First-principles data

| Crystal | Symmetry | Functional | Result |
|---|---|---|---|
| hexagonal titanium diboride | - | r²SCAN | unit cell volume (3 atoms) 25.60 Å³ |
| orthorhombic In4AuCuSr2 | Amm2 | MACE-MPA-0 (machine-learned potential) | unit-cell volume (16 atoms) 411.6 Å³ |